Interstitial Ca in CaAl4O7 in C2/c was studied in r2SCAN with HSE06 band edges (remark: further charges may be stable), where its unpaired electron count at charge +2 equals 0.00 and its unpaired electron count at charge +1 equals 1. Ni_{Zn} in KZn4P3 in R-3m (Wyckoff 6c, x = 0, y = 0, z = 0.2) was studied in r2SCAN with HSE06 band edges, where its unpaired electron count at charge 0 equals 2, its unpaired electron count at charge -1 equals 1 and its unpaired electron count at charge -2 equals 0.00. B vacancy in Pb2B2O5 in P1 (site 1a at 0.49 0.86 0.39) was studied in r2SCAN with HSE06 band edges (remark: further charges may be stable), where its unpaired electron count at charge +2 equals 1, its unpaired electron count at charge +1 equals 0.00, its unpaired electron count at charge -1 equals 0.00 and its unpaired electron count at charge -3 equals 0.00. V_{Sb} in PbSb2O6-type calcium metaantimonate in P-31m was studied in r2SCAN with HSE06 band edges, where its unpaired electron count at charge +1 equals 0.00, its unpaired electron count at charge 0 equals 1, its unpaired electron count at charge -1 equals 0.00, its unpaired electron count at charge -2 equals 1, its unpaired electron count at charge -3 equals 0.00 and its unpaired electron count at charge -4 equals 1. Li on Mg's site in MgNb2O6 in Pbcn was studied in r2SCAN with HSE06 band edges, where its unpaired electron count at charge 0 equals 1 and its unpaired electron count at charge -1 equals 0.00. Al_{Ge} in lanthanum borogermanate stillwellite in P31 was studied in r2SCAN with HSE06 band edges, where its unpaired electron count at charge 0 equals 1 and its unpaired electron count at charge -1 equals 0.00. Within r2SCAN with HSE06 band edges, Ni_{Zr} in ferroelectric orthorhombic zirconium dioxide (remark: further charges may be stable) is found to have an unpaired electron count at charge +2 of 0.00, an unpaired electron count at charge +1 of 1, an unpaired electron count at charge 0 of 0.00, an unpaired electron count at charge -1 of 1, an unpaired electron count at charge -2 of 2 and an unpaired electron count at charge -4 of 0.00. F on S's site in Mo2SeS3 in P3m1 (site 1a at 0 0 0.37) was studied in r2SCAN+rVV10 with HSE06 band edges (remark: further charges may be stable), where its unpaired electron count at charge +1 equals 0.00 and its unpaired electron count at charge 0 equals 1. O_{i} in BaSb2O6 (barium antimonate) in P-31m was studied in r2SCAN with HSE06 band edges, where its unpaired electron count at charge +3 equals 1, its unpaired electron count at charge +2 equals 0.00, its unpaired electron count at charge +1 equals 1, its unpaired electron count at charge 0 equals 0.00 and its unpaired electron count at charge -2 equals 0.00. Within r2SCAN with HSE06 band edges, Si on Ga's site in Sr2ScGaO5 in Ima2 is found to have an unpaired electron count at charge +1 of 0.00 and an unpaired electron count at charge 0 of 1. N_{Te} in antifluorite potassium telluride was studied in r2SCAN+rVV10 with HSE06 band edges, where its unpaired electron count at charge +2 equals 1, its unpaired electron count at charge 0 equals 1 and its unpaired electron count at charge -1 equals 0.00. Within r2SCAN with HSE06 band edges, V_{Zn} in Sr9Cu2Zn4O14 in C2/m (on the 4i (0.39, 0, 0.8) site) (remark: further charges may be stable) is found to have an unpaired electron count at charge +2 of 0.00, an unpaired electron count at charge -1 of 1 and an unpaired electron count at charge -2 of 0.00.